formula & space group & system & functional & result & measured \\
\hline
tetragonal In4GeSb2Po & I-42m, no. 121 & - & r²SCAN+rVV10 & E_above_hull 12 meV per atom; energy of cohesion 3.00 eV atom⁻¹; electronic DOS g(E_F) 0.002 per eV per atom; γ_bare 0.032 mJ/(mol K²); crystallographic density D_x 5.98 g/cc; formation energy with SOC -0.144 eV atom⁻¹ & - \\
monoclinic Ca2ZnOsO6 & P21/c, no. 14 & - & r²SCAN & E_above_hull 0.0 meV per atom; energy of cohesion 5.24 eV atom⁻¹; electronic DOS g(E_F) 0.30 per eV per atom; γ_bare 7.1 mJ/(mol K²); crystallographic density D_x 6.22 g/cc; formation energy with SOC -2.166 eV atom⁻¹ & - \\
orthorhombic ZrNiGe & Pnma, no. 62 & +2% uniaxial strain along [100] & PBEsol+DMFT & Sommerfeld coefficient 1.758 mJ/(mol K²) & - \\
rhombohedral CsYbS2 & R-3m, no. 166 & - & r²SCAN+rVV10 & constant-volume heat capacity at 50 K 38.0 J/(mol K); constant-volume heat capacity at 100 K 68.0 J/(mol K); constant-volume heat capacity at 200 K 89.2 J/(mol K); constant-volume heat capacity at 298 K 94.8 J/(mol K); constant-volume heat capacity at 600 K 98.4 J/(mol K); constant-volume heat capacity at 1000 K 99.2 J/(mol K) & - \\
CaMg3(CO3)4 & R32 & - & r²SCAN & phonon entropy at 50 K 14 J/(mol K); phonon entropy at 100 K 62 J/(mol K); phonon entropy at 200 K 186 J/(mol K); phonon entropy at 298 K 294 J/(mol K); phonon entropy at 600 K 544 J/(mol K); phonon entropy at 1000 K 766 J/(mol K) & standard entropy 71.59 cal/(mol K) (huntite, 298 K) \\
cubic PbVO3 & Pm-3m, no. 221 & on the lattice of BaVO3 & PBEsol+DMFT & Sommerfeld coefficient 9.275 mJ/(mol K²) & - \\
Y2Au2Ga3 & C2/m & - & r²SCAN & E_above_hull 69 meV per atom; energy of cohesion 4.11 eV atom⁻¹; electronic DOS g(E_F) 0.30 per eV per atom; γ_bare 4.97 mJ/(mol K²); crystallographic density D_x 9.32 g/cc; formation energy with SOC -0.762 eV atom⁻¹ & - \\
monoclinic Rh2Pt4Sb & C2/m, no. 12 & - & r²SCAN & E_above_hull 45 meV per atom; energy of cohesion 5.29 eV atom⁻¹; electronic DOS g(E_F) 1.03 per eV per atom; γ_bare 17.01 mJ/(mol K²); crystallographic density D_x 16.99 g/cc; formation energy with SOC -0.114 eV atom⁻¹ & - \\
rhombohedral Sc4Pt2Ag & R-3m, no. 166 & - & r²SCAN & E_above_hull 44 meV per atom; energy of cohesion 5.22 eV atom⁻¹; electronic DOS g(E_F) 0.72 per eV per atom; γ_bare 11.97 mJ/(mol K²); crystallographic density D_x 8.03 g/cc; formation energy with SOC -0.883 eV atom⁻¹ & - \\
tetragonal VMoTaO6 & P-421m, no. 113 & - & PBEsol+DMFT & Sommerfeld coefficient 8.190 mJ/(mol K²) & - \\
orthorhombic SrMg2Ga4 & Immm, no. 71 & - & r²SCAN & E_above_hull 45 meV per atom; energy of cohesion 2.70 eV atom⁻¹; electronic DOS g(E_F) 0.37 per eV per atom; γ_bare 6.09 mJ/(mol K²); crystallographic density D_x 4.40 g/cc & - \\
cubic VRu3 & Pm-3m, no. 221 & - & PBEsol+DMFT & Sommerfeld coefficient 12.492 mJ/(mol K²) & - \\